{"formula": "AgAlSe₂ (silver aluminum selenide)", "sg": "Pmn2₁", "xc": "MS1", "unit cell volume [Å³]": 200.0, "number of formula units Z": 2}
{"formula": "CaCdZnNAs", "sg": "P2₁/m", "xc": "PET-MAD-S 1.6 (machine-learned potential)", "unit cell volume (10 atoms) [Å³]": 180.0, "volume per atom [Å³]": 18.00}